Calculated properties

formula  space group  system  method  result
trigonal ordered Mg0.5Cd0.5S  No. 156  +1.5% uniaxial strain parallel to [0001]  PBEsol  strain-induced change in total energy 0.957 meV per atom; uniaxial stress (tension positive) 0.957 GPa
BiTaO4  C2/c  -  r²SCAN  net magnetization 0.00 μB per atom
tetragonal Hg2PbSn  No. 123  -  r²SCAN  E_f 0.11 eV atom⁻¹
SnGeSb4Te8  Cm  sheet, 1 layer  rVV10  cleavage energy 0.46 J/m2